{"compound": "orthorhombic SrZrO3", "space_group": "Cmcm", "system": "valence-band holes", "method": "r2SCAN+SOC", "Seebeck coefficient S at T = 900 K and doping concentration 1e+18 cm⁻³ [μV K⁻¹]": 871, "Seebeck coefficient S at T = 900 K and doping concentration 1e+19 cm⁻³ [μV K⁻¹]": 672, "Seebeck coefficient S at T = 900 K and doping concentration 1e+20 cm⁻³ [μV K⁻¹]": 474, "Seebeck coefficient S at T = 900 K and doping concentration 1e+21 cm⁻³ [μV K⁻¹]": 281}
{"compound": "monoclinic Cu2NiO2", "space_group": "C2/c", "method": "r2SCAN+U", "elastic constant C44 [GPa]": 32.9, "elastic constant C55 [GPa]": 44.1, "elastic constant C66 [GPa]": 11.2, "elastic constant C15 [GPa]": 19.8, "elastic constant C25 [GPa]": 11.4, "elastic constant C35 [GPa]": 9.0}